First-principles data

H5BNCl in Cmc21
functional: r²SCAN+rVV10
chlorine 3p occupation number per atom: 5.4
occupied Cl 3p band center relative to the valence band maximum: -1.77 eV

La3Zn2In in P4/mmm
functional: DFT (r2SCAN)
indium 5s occupation number per atom: 1.2
occupied In 5s band center relative to the Fermi level: -5.24 eV
indium 5p occupation number per atom: 2.0
occupied In 5p band center relative to the Fermi level: -1.40 eV

Ca4Pt7Ge6 in Im-3m
functional: DFT (r2SCAN)
platinum 5d occupation number per atom: 9.0
occupied Pt 5d band center relative to the Fermi level: -3.83 eV
germanium 4s occupation number per atom: 1.6
occupied Ge 4s band center relative to the Fermi level: -9.02 eV
germanium 4p occupation number per atom: 3.1
occupied Ge 4p band center relative to the Fermi level: -3.70 eV

GeAsTe2 in Pmmm
functional: r²SCAN+rVV10
arsenic 4p occupation number per atom: 3.3
occupied As 4p band center relative to the Fermi level: -3.64 eV
tellurium 5s occupation number per atom: 1.8
occupied Te 5s band center relative to the Fermi level: -11.83 eV
tellurium 5p occupation number per atom: 4.0
occupied Te 5p band center relative to the Fermi level: -3.65 eV